[DFT (r2SCAN)] Y9Al3SO2 [P-3m1]: unit cell volume = 342.4 Å³, number of formula units Z = 1
[SevenNet-0 (machine-learned potential)] Sr2TiN2F2 [I4/mmm]: unit cell volume = 210.8 Å³, number of formula units Z = 2